First-principles data

Nb5V3S20 in No. 8
functional: r²SCAN+rVV10
volume of the conventional unit cell: 1075 Å³
number of formula units Z: 2